DFT results

tetragonal GdYIn2Al4 in No. 123, 1 + 1 superlattice by r2SCAN → electronic density of states near the Fermi level (within about 0.4 eV) 0.339 states/eV per atom, degree of spin polarisation around E_F -8.16 %, highest spin moment of any atom 6.853 μB
tetragonal TiTaZrAl5 in No. 123 by PET-OMat-S (machine-learned potential) (remark: without LO-TO splitting) → maximum zone-center phonon frequency (no LO-TO splitting) 310 cm⁻¹
Pt2VAl in P4/mmm by r2SCAN → 5d-projected electron count per Pt site in the occupied bands 9.0, occupied Pt 5d band centre relative to E_F -4.55 eV, 3d-projected electron count per V site in the occupied bands 3.8, occupied V 3d band centre relative to E_F -1.74 eV, 3p-projected electron count per Al site in the occupied bands 2.3, occupied Al 3p band centre relative to E_F -5.53 eV
tetragonal Ga2TeSe2 in No. 109 by r²SCAN and r²SCAN+rVV10 (remark: signs depend on the cell's orientation) → linear EO (Pockels) coefficient r33 -1.78 pm/V, linear EO (Pockels) coefficient r13 0.32 pm/V, linear EO (Pockels) coefficient r51 -0.01 pm/V
tetragonal CaYMgZn in No. 99 by r2SCAN (remark: metallic, and in good metals electrons carry most of the heat) → electronic thermal conductivity κ_e at 300 K estimated using the Wiedemann-Franz law 18 W m⁻¹ K⁻¹, B/G ratio 1.99, longitudinal wave speed c_L 4.36 km/s, transverse elastic wave velocity v_t 2.39 km/s, average acoustic velocity 2.66 km/s, Debye characteristic temperature 267 K, amorphous limit of the lattice thermal conductivity 0.57 W m⁻¹ K⁻¹
Zn7S4Te3 in R3m, Sb substituting for Te (site 1 of 3), 1 in 9 by HSE06 (remark: doubtful: it includes the strain energy of another functional's geometry) → substitution energy 1.6 eV
monoclinic Ca2ZrPbO6 in No. 12 by PBEsol → electron effective mass 0.40 mₑ
triclinic V2MoSe6 in No. 1, P1 order by r²SCAN+D3(BJ) → cell volume per atom 20 A^3/atom
monoclinic TaSe2 in No. 6 by r²SCAN+rVV10 shifted to the HSE06 gap → theoretical E_onset − E_g 0.10 eV, direct absorption edge (α = 10 μm⁻¹) 0.68 eV, direct absorption coefficient at 589 nm 11 per μm, ideal solar cell efficiency for a 0.5 μm thick absorber with direct absorption only 13.4 %
monoclinic Tl2CoBr2F2 in No. 12 by r²SCAN+U+rVV10 → 4p-projected electron count per Br site in the occupied bands 5.5, VBM-referenced center of mass of the occupied Br 4p partial DOS -1.88 eV, 2p-projected electron count per F site in the occupied bands 5.6, VBM-referenced center of mass of the occupied F 2p partial DOS -3.82 eV
monoclinic Zn6Se5O in No. 6 by SevenNet-0 (machine-learned potential) → wavenumber of the lowest-lying optical phonon at the Brillouin zone centre (negative if imaginary) -49.98 cm⁻¹
monoclinic CaMgCuAl in No. 12 by r2SCAN → electric field gradient V_zz at Ca 0.79 ×10²¹ V/m², EFG asymmetry (Ca) 0.92, absolute value of eQV_zz/h at the calcium nucleus 0.775 MHz, highest nuclear quadrupole resonance frequency of calcium 0.151 MHz, electric field gradient V_zz at Mg -1.03 ×10²¹ V/m², EFG asymmetry (Mg) 0.15